Calculated properties

DFT (r2SCAN) run on zinc-blende CdTe, Ag(Cd)-As(Te) finished: binding energy ((Ag(Cd)–As(Te))′′ from Ag(Cd)′ + As(Te)′, energy released on pairing) = -0.53 eV